DFT results

Ti4Os2O [Fd-3m] by DFT-r2SCAN => volume of the unit cell (Z = 16) 1561 Å³, volume per atom 13.94 Å³
tungsten molybdenum silicide W$_2$MoSi$_6$ [Fmmm] by DFT-r2SCAN => volume of the unit cell 482.4 Å³, number of formula units Z 4
lanthanum gadolinium oxide La$_2$GdO$_3$ [P$\bar{3}$m1] by DFT-r2SCAN => volume of the unit cell 97.26 Å³, number of formula units Z 1
strontium tin lead oxide Sr$_2$SnPbO$_6$ [I4/m] by MACE-MPA-0 (machine-learned potential) => volume of the unit cell 290.9 Å³, number of atoms in the cell 20